Computed values

monoclinic La3Ag3Zn (C2/m) by r²SCAN => N(EF) 0.87 per eV per atom
orthorhombic Ca3Ir6P5 (Pmmn) by r²SCAN => N(EF) 0.33 per eV per atom